Calculated properties

beta-gallium oxide, S–Be defect pair (SO–BeGa)
functional: DFT-r2SCAN
metastable transition level above valence band (+3/+2): 1.25 eV
metastable transition level above valence band (+2/+1): 0.42 eV
metastable transition level above valence band (+1/0): 1.12 eV
metastable transition level above valence band (0/-1): 1.22 eV